Computed values

With r2SCAN, we obtain for HfZrTiNi2Pd2As4 (space group Pm, No. 6) a volume of 16 Å³ per atom.
With r²SCAN+rVV10, we obtain for Ba2BiInTe5 (space group Cmc2_1, No. 36) a volume of 37 Å³ per atom.